Compound  Symmetry  Case  Method  Remark  Result
tetragonal MgGa2Te4  #82  hole transport  HSE06 + SOC  -  Seebeck coefficient α for a doping density of 1e+18/cm³ at 900 K 657 μV K⁻¹; Seebeck coefficient α for a doping density of 1e+19/cm³ at 900 K 460 μV K⁻¹; Seebeck coefficient α for a doping density of 1e+20/cm³ at 900 K 266 μV K⁻¹; Seebeck coefficient α for a doping density of 1e+21/cm³ at 900 K 104 μV K⁻¹
monoclinic Ba2GeS4  #11  electrons as charge carriers  HSE06 + SOC  -  Seebeck coefficient α for a doping density of 1e+18/cm³ at 900 K -676 μV K⁻¹; Seebeck coefficient α for a doping density of 1e+19/cm³ at 900 K -478 μV K⁻¹; Seebeck coefficient α for a doping density of 1e+20/cm³ at 900 K -283 μV K⁻¹; Seebeck coefficient α for a doping density of 1e+21/cm³ at 900 K -114 μV K⁻¹
rhombohedral Ba2SrWO6  #148  hole transport  r2SCAN + SOC  -  Seebeck coefficient α for a doping density of 1e+18/cm³ at 900 K 885 μV K⁻¹; Seebeck coefficient α for a doping density of 1e+19/cm³ at 900 K 687 μV K⁻¹; Seebeck coefficient α for a doping density of 1e+20/cm³ at 900 K 488 μV K⁻¹; Seebeck coefficient α for a doping density of 1e+21/cm³ at 900 K 290 μV K⁻¹
trigonal MgZn2O3  #164  electrons as charge carriers  HSE06 + SOC  -  Seebeck coefficient α for a doping density of 1e+18/cm³ at 900 K -472 μV K⁻¹; Seebeck coefficient α for a doping density of 1e+19/cm³ at 900 K -278 μV K⁻¹; Seebeck coefficient α for a doping density of 1e+20/cm³ at 900 K -110 μV K⁻¹
monoclinic Ba2SrCa3Te6  #12  hole transport  r2SCAN + SOC  -  Seebeck coefficient α for a doping density of 1e+18/cm³ at 900 K 611 μV K⁻¹; Seebeck coefficient α for a doping density of 1e+19/cm³ at 900 K 414 μV K⁻¹; Seebeck coefficient α for a doping density of 1e+20/cm³ at 900 K 224 μV K⁻¹; Seebeck coefficient α for a doping density of 1e+21/cm³ at 900 K 74 μV K⁻¹
monoclinic ScGeF7  #11  hole transport  HSE06 + SOC  The holes are so heavy that they may hop rather than move in bands, which the calculation assumes  Seebeck coefficient α for a doping density of 1e+18/cm³ at 900 K 848 μV K⁻¹; Seebeck coefficient α for a doping density of 1e+19/cm³ at 900 K 650 μV K⁻¹; Seebeck coefficient α for a doping density of 1e+20/cm³ at 900 K 452 μV K⁻¹; Seebeck coefficient α for a doping density of 1e+21/cm³ at 900 K 255 μV K⁻¹
hexagonal BaHgSn  #194  electrons as charge carriers  r2SCAN + SOC  The undoped crystal's own electrons and holes change the coefficient by 10 μV/K or more up to 10²⁰ per cm³ at 300 K, up to 10²⁰ at 600 K and up to 10²¹ at 900 K, and the second set's often at heavier doping and lower temperature too. Those values hang on the overlap, and on giving electrons and holes the same relaxation time. r2SCAN can close a real gap  Seebeck coefficient α for a doping density of 1e+18/cm³ at 900 K -37 μV K⁻¹; Seebeck coefficient α for a doping density of 1e+19/cm³ at 900 K -39 μV K⁻¹; Seebeck coefficient α for a doping density of 1e+20/cm³ at 900 K -57 μV K⁻¹; Seebeck coefficient α for a doping density of 1e+21/cm³ at 900 K -111 μV K⁻¹
chalcopyrite LiInTe2  I-42d  electrons  r2SCAN + SOC  -  Seebeck coefficient α for a doping density of 1e+18/cm³ at 900 K -662 μV K⁻¹; Seebeck coefficient α for a doping density of 1e+19/cm³ at 900 K -466 μV K⁻¹; Seebeck coefficient α for a doping density of 1e+20/cm³ at 900 K -286 μV K⁻¹; Seebeck coefficient α for a doping density of 1e+21/cm³ at 900 K -142 μV K⁻¹
rhombohedral Sr2Mg(BO3)2  #166  hole transport  r2SCAN + SOC  -  Seebeck coefficient α for a doping density of 1e+18/cm³ at 900 K 703 μV K⁻¹; Seebeck coefficient α for a doping density of 1e+19/cm³ at 900 K 505 μV K⁻¹; Seebeck coefficient α for a doping density of 1e+20/cm³ at 900 K 309 μV K⁻¹; Seebeck coefficient α for a doping density of 1e+21/cm³ at 900 K 136 μV K⁻¹
orthorhombic CsLi2Cl3  #60  electrons as charge carriers  r2SCAN + SOC  -  Seebeck coefficient α for a doping density of 1e+18/cm³ at 900 K -527 μV K⁻¹; Seebeck coefficient α for a doping density of 1e+19/cm³ at 900 K -331 μV K⁻¹; Seebeck coefficient α for a doping density of 1e+20/cm³ at 900 K -151 μV K⁻¹
orthorhombic Sr2ZnAs2  #36  electrons as charge carriers  r2SCAN + SOC  The undoped crystal's own electrons and holes change the coefficient by 10 μV/K or more up to 10¹⁸ per cm³ at 900 K, and the second set's often at heavier doping and lower temperature too. Those values hang on the gap, and on giving electrons and holes the same relaxation time. r2SCAN usually makes a gap too narrow. HSE06 gives these bands a gap of 1.12 eV  Seebeck coefficient α for a doping density of 1e+18/cm³ at 900 K -461 μV K⁻¹; Seebeck coefficient α for a doping density of 1e+19/cm³ at 900 K -287 μV K⁻¹; Seebeck coefficient α for a doping density of 1e+20/cm³ at 900 K -154 μV K⁻¹
rhombohedral InSnTe  #166  electrons as charge carriers  HSE06 + SOC  -  Seebeck coefficient α for a doping density of 1e+18/cm³ at 900 K -127 μV K⁻¹; Seebeck coefficient α for a doping density of 1e+19/cm³ at 900 K -178 μV K⁻¹; Seebeck coefficient α for a doping density of 1e+20/cm³ at 900 K -159 μV K⁻¹
tetragonal La2GeWO8  #82  hole transport  HSE06 + SOC  -  Seebeck coefficient α for a doping density of 1e+18/cm³ at 900 K 862 μV K⁻¹; Seebeck coefficient α for a doping density of 1e+19/cm³ at 900 K 664 μV K⁻¹; Seebeck coefficient α for a doping density of 1e+20/cm³ at 900 K 465 μV K⁻¹; Seebeck coefficient α for a doping density of 1e+21/cm³ at 900 K 267 μV K⁻¹
rhombohedral RbZn2(BO3)Cl2  #155  hole transport  r2SCAN + SOC  -  Seebeck coefficient α for a doping density of 1e+18/cm³ at 900 K 759 μV K⁻¹; Seebeck coefficient α for a doping density of 1e+19/cm³ at 900 K 561 μV K⁻¹; Seebeck coefficient α for a doping density of 1e+20/cm³ at 900 K 362 μV K⁻¹; Seebeck coefficient α for a doping density of 1e+21/cm³ at 900 K 162 μV K⁻¹
cubic TiS2  #227  hole transport  r2SCAN + SOC  The undoped crystal's own electrons and holes change the coefficient by 10 μV/K or more up to 10¹⁹ per cm³ at 300 K, up to 10²⁰ at 600 K and up to 10²⁰ at 900 K, and the second set's often at heavier doping and lower temperature too. Those values, of which some even have their sign reversed, hang on the gap, and on giving electrons and holes the same relaxation time. r2SCAN usually makes a gap too narrow. HSE06 gives these bands a gap of 0.23 eV  Seebeck coefficient α for a doping density of 1e+18/cm³ at 900 K 12 μV K⁻¹; Seebeck coefficient α for a doping density of 1e+19/cm³ at 900 K 18 μV K⁻¹; Seebeck coefficient α for a doping density of 1e+20/cm³ at 900 K 75 μV K⁻¹; Seebeck coefficient α for a doping density of 1e+21/cm³ at 900 K 136 μV K⁻¹
2H-CuInO2  P63/mmc  holes  HSE06 + SOC  -  Seebeck coefficient α for a doping density of 1e+18/cm³ at 900 K 866 μV K⁻¹; Seebeck coefficient α for a doping density of 1e+19/cm³ at 900 K 668 μV K⁻¹; Seebeck coefficient α for a doping density of 1e+20/cm³ at 900 K 470 μV K⁻¹; Seebeck coefficient α for a doping density of 1e+21/cm³ at 900 K 272 μV K⁻¹